| Formula | Symmetry | System | Functional | Remark | Result |
|---|---|---|---|---|---|
| Ta2PtSe7 | C2/m, monoclinic | - | r²SCAN+rVV10 | - | plasma energy ħω_p 0.95 eV; r.m.s. Fermi speed 2.77 ×10⁵ m/s; ρ_0λ product 157 ×10⁻¹⁶ Ω m²; minimum plasma frequency 0.42 eV; largest principal value of ω_p 1.34 eV; best-axis ρλ 85.5 ×10⁻¹⁶ Ω m² |
| ZnRh2Te4 | Fd-3m | - | r²SCAN+rVV10 | - | V/N 24.9 Å^3/atom |
| NiV2(PO4)3 | P-1, triclinic | - | r²SCAN+U | - | mean Ni Bader volume 10.3 Å^3; mean V Bader volume 7.3 Å^3; mean P Bader volume 2.8 Å^3; mean O Bader volume 14.8 Å^3 |
| Li4Ni3SnO8 | C2/m, monoclinic | - | HSE06 hybrid DFT | - | calculated VBM–CBM gap 1.73 eV |
| La2PtAu3Sn4 | P-4m2, tetragonal | - | r2SCAN meta-GGA | - | 5d-projected electron count per Au site in the occupied bands 9.6; occupied Au 5d band centre relative to E_F -5.32 eV; 5s-projected electron count per Sn site in the occupied bands 1.5; occupied Sn 5s band centre relative to E_F -7.71 eV; 5p-projected electron count per Sn site in the occupied bands 2.8; occupied Sn 5p band centre relative to E_F -3.37 eV |
| La4CeTh3N8 | R-3m, rhombohedral | - | r2SCAN meta-GGA | - | DOS at E_F with SOC 0.40 per eV per atom |
| trigonal Mg3Nb6O11 (10-10)/orthorhombic FeSi2 (110) heterojunction | - | - | r²SCAN+rVV10 with HSE06 band edges | - | ΔE_v (Mg3Nb6O11 relative to FeSi2) -0.346 eV; ΔE_c (Mg3Nb6O11 relative to FeSi2) -0.787 eV |
| MnSn(PO4)2 | P21/m, monoclinic | - | r²SCAN+U | - | square root of the a-axis mean-square displacement of Mn at 298 K 0.090 angstrom; Mn rms displacement from equilibrium along b, ⟨u_b²⟩^(1/2), at 298 K 0.087 angstrom; √⟨u_c²⟩ of Mn at 298 K 0.091 angstrom; square root of the a-axis mean-square displacement of Sn at 298 K 0.074 angstrom; Sn rms displacement from equilibrium along b, ⟨u_b²⟩^(1/2), at 298 K 0.067 angstrom; √⟨u_c²⟩ of Sn at 298 K 0.076 angstrom |
| ThCdNAs | R-3m, rhombohedral | - | DFT (PBEsol) | - | lowest zone-center optical phonon frequency (negative if imaginary) 62.17 cm-1 |
| ordered ScTa0.5Nb0.5O4 | P-1, triclinic | - | DFT (PBEsol) | - | V/N 11.8 Å^3/atom |
| CaFe3Ti4O12 | Im-3 | - | HSE06 hybrid DFT | - | calculated VBM–CBM gap 2.17 eV |
| TlMnVCl6 | C2, monoclinic | - | r²SCAN+U+rVV10 | - | width of the fully spin-polarized energy window below the VBM 0.48 eV; opposite-spin conduction band edge above the CBM 1.26 eV |
| VFeAl12 | Amm2, orthorhombic | - | r2SCAN meta-GGA | - | C11 172 GPa; C12 48.9 GPa; C13 81.7 GPa; C22 227 GPa; C23 51.2 GPa; C33 187 GPa |
| CaAl2Si2-type BaMg2As2 | - | - | HSE06 + spin-orbit coupling | - | a-axis electrical conductivity per relaxation time σ/τ of the undoped material at 900 K 0.00082 ×10¹⁸ per Ω m s; intrinsic c-axis conductivity normalised by the relaxation time τ at 900 K 0.00031 ×10¹⁸ per Ω m s |
| Na8GeP4 | Fd-3m, cubic | - | r2SCAN meta-GGA | - | formation energy per atom -0.49 eV per atom |
| La2Ni3SnGe4 | P-4m2, tetragonal | - | r2SCAN meta-GGA | - | V/N 18.5 Å^3/atom |
| SrSi on top of Si (111), with interfacial Sn | - | - | r²SCAN with HSE06 band edges | this method failed its lab check | n-type barrier height 0.71 eV; p-type barrier height 0.41 eV |
| NiSi | Pmmn, orthorhombic | +1.12% shear deformation between [001] and [010] | PET-OMat-S (machine-learned potential) | - | lowest zone-center optical phonon frequency (negative if imaginary) 184.2 cm-1 |
| Cu5SnAs | P4/mmm | - | r2SCAN meta-GGA | - | formation energy per atom 0.06 eV per atom |
| Ba2MgP2 | Ibam, orthorhombic | for T = 600 K | r²SCAN+rVV10 | - | κ_ph ∥ a 0.96 W/m-K; κ_L,b 0.88 W/m-K; lattice thermal conductivity κ_l in the c direction 1.5 W/m-K |
| Ni4BP | P4/mmm | - | r2SCAN meta-GGA | - | B NQCC (absolute value) 0.190 MHz; highest nuclear quadrupole resonance frequency of boron 0.095 MHz; EFG V_zz (P) -0.37 ×10²¹ V/m²; asymmetry parameter of the electric field gradient at P 0.00 |
| ordered Mg0.5Zn0.5MoP2 | P-3m1, trigonal | - | r2SCAN meta-GGA | - | N(E) within ~0.2 eV of E_F 0.157 states/eV per atom |
| BaMg2Au4Al | R-3m | - | r2SCAN meta-GGA | - | V/N 21.8 Å^3/atom |
| La2AlP3 | C2/c, monoclinic | - | r2SCAN meta-GGA | - | shear modulus 36.7 GPa; Young modulus 93.9 GPa; transverse contraction ratio 0.28; density ρ 4.51 g cm⁻³; bulk modulus 68.9 GPa; Ranganathan–Ostoja-Starzewski anisotropy index 0.45 |
| Ni8B3C | P422, tetragonal | - | r2SCAN meta-GGA | - | unit-cell parameter a 4.888 angstrom; lattice constant c 4.270 angstrom; density ρ 8.368 g cm⁻³; average distance from each atom to its closest neighbor 2.093 angstrom; shortest B–neighbor distance in the first coordination shell 2.094 angstrom; maximum first-shell B–neighbour separation r_max 2.135 angstrom |
| Mg2CdSe2Te | Cmc21, orthorhombic | (100)-oriented surface, film 13.0 angstroms in thickness | HSE06 hybrid DFT | - | surface electron affinity χ 3.34 eV |
| KCu4Se3 | P4/mmm, tetragonal | - | r2SCAN meta-GGA | - | density of states at the Fermi level 0.37 per eV per atom |
| arsenopyrite-type FeSbS | - | (010)-oriented surface, spin-paired calculation | r2SCAN meta-GGA | - | surface ionization potential (IP) 4.80 eV |
| Ta3MoSnP3 | Amm2, orthorhombic | - | PET-OMAD-S (machine-learned potential) | without LO-TO splitting | ω_max(Γ) 380 cm-1 |
| YbSn3 | Pm-3m, cubic | (111)-oriented surface, film 10.7 angstroms in thickness | BEEF-vdW | - | N(E) within ~0.2 eV of E_F 0.423 states/eV per atom |
| Sr3CeTh2N6 | C2/m, monoclinic | - | r²SCAN shifted to the HSE06 gap | - | long-wavelength index of refraction 2.60; high-frequency dielectric constant ε_∞ 6.76; real part of the complex refractive index at 589 nm 3.12; long-wavelength birefringence 0.188; birefringence Δn at 589 nm 0.496; threshold energy for direct absorption of 1 per micrometer 2.05 eV |
| alpha′-Ag3In | Pm-3m | -1.2% uniaxial strain along [110] | LDA (VWN) | - | calculated VBM–CBM gap 0.00 eV |